Task: estimate the r2SCAN meta-GGA result for the (100) surface plane of lanthanum magnesium zinc selenide La2MgZnSe5 in No. 36 (terminated by La2MgZnSe5 over La2MgZnSe5).
Answer: specific surface energy 0.92 J m-2